{"compound": "Cs₂CdTe₂ (cesium cadmium telluride)", "space_group": "Ibam, #72", "method": "DFT (PBE)", "conventional cell volume [Å³]": 950.8, "number of formula units Z": 4}
{"compound": "intermetallic Sr₂Au₂Bi", "space_group": "Cmmm, #65", "method": "PET-OMat-S (machine-learned potential)", "volume of the conventional unit cell [Å³]": 292.6, "number of formula units Z": 2}
{"compound": "Cs₄Au₂HI", "space_group": "Cmcm, #63", "method": "r²SCAN+rVV10", "cell volume (Z = 4) [Å³]": 1253}
{"compound": "intermetallic Pt₄Cu₇", "space_group": "P-1, #2", "method": "DFT (r2SCAN)", "volume of the unit cell (11 atoms) [Å³]": 143.6, "volume per atom [Å³]": 13.05}